Calculated properties

[PBE0] Bi6Se4S2Te3 (space group P-1) (remark: doubtful: it includes the strain energy of another functional's geometry): relative energy vs. Cm ordering = -0.108 meV/atom
[BLYP] ZrTeSe (space group P1, triclinic), ordered, space group P1, 67% unlike pairs (remark: doubtful: it includes the strain energy of another functional's geometry): relative energy vs. Cm ordering = 2.340 meV/atom